First-principles data

Ga4Cu4Sr (space group I4/m, no. 87) was studied in r²SCAN, where its resistivity times mean free path along worst axis equals 46.5 ×10⁻¹⁶ Ω m².

Within r²SCAN, Au4Sn2GeBi (space group I4/mmm) is found to have a states at Fermi level with spin-orbit coupling of 0.45 per eV per atom.

SnGa2Ni9 (space group P4/mmm, no. 123) was studied in r²SCAN, where its resistivity times mean free path along worst axis equals 18.5 ×10⁻¹⁶ Ω m² and its spin polarisation of current equals 15 %.

NpCaO2Br (space group P21/m, no. 11) was studied in r²SCAN, where its hole mass (along b) equals 17 m_e.

RhCaTeO6 (space group P312, no. 149) was studied in r²SCAN shifted to the HSE06 gap, where its refractive index at 589 nm (across c) equals 2.35 and its refractive index at 589 nm (along c) equals 1.57.

Within r²SCAN, BiY3S2 (space group P-3m1, no. 164) is found to have a width of hyperbolic range of 0.30 eV and a mean interband ε2 from 800 to 2500 nm of 23.

Within WC, NiZr4Ge (space group I422, no. 97) is found to have a density of states within about 0.2 eV of the Fermi level of 1.183 states/eV per atom.

rutile-type tantalum dioxide was studied in r²SCAN, where its mean Bader basin volume (Ta) equals 10.2 Å³ and its mean Bader basin volume (O) equals 12.5 Å³.

Within r²SCAN+rVV10, SrNaRb2Cl5 (space group Cmc21, no. 36) is found to have a quadrupole coupling size (Sr) of 24.9 MHz and a highest NQR line (Sr) of 4.15 MHz.

Within r²SCAN + spin-orbit coupling, holes in wurtzite ZnS (space group P63mc) is found to have a Seebeck coefficient at 900 K (doping 1e+20 per cm³) of 336 μV/K and a Seebeck coefficient at 900 K (doping 1e+21 per cm³) of 157 μV/K.

Within r²SCAN+rVV10 shifted to the HSE06 gap, C22H10O4 (space group P-1, no. 2) is found to have a refractive index at long wavelengths of 1.99, an electronic permittivity of 3.95, a refractive index at 589 nm of 2.13, a birefringence at long wavelengths of 0.650, a birefringence at 589 nm of 0.808 and an onset of direct absorption at 1 per μm of 2.80 eV.

Ag (111) deposited on Ti5Si3 (10-11), lattice match 4 was studied in r²SCAN+rVV10, where its work of separation equals 2.45 J/m², its shortest distance across equals 2.50 Å and its contact potential equals 0.973 eV.

Within vdW-DF2, bismuth tribromide (BiBr3) (space group P21/c, no. 14) (+1% uniaxial strain along [010]) is found to have an energy relative to the unstrained cell of 0.221 meV/atom and a uniaxial stress, positive in tension of 0.190 GPa.

Within optB86b-vdW, ScYRb2S4 (space group P-3m1, no. 164) is found to have a hole mass (harmonic mean over directions) of 0.646 m_e.

Cu4Pd3Hf2 (space group C2/m, no. 12) was studied in r²SCAN, where its energy of formation equals -0.42 eV/atom.

Within r²SCAN, ZnRh5Mg4 (space group P4/mmm, no. 123) is found to have a nearest neighbours (Rh–Zn) of 2.60 Å and a nearest neighbours (Mg–Rh) of 2.67 Å.